Computed values

Tl₂SnPbS₃ (space group Cm, #8) by r²SCAN -> unit cell volume (14 atoms) 394.9 Å³
Pd₅Sn₇ (space group I4mm, #107) by r²SCAN+rVV10 -> unit cell volume (Z = 2) 498.4 Å³, volume per atom 20.77 Å³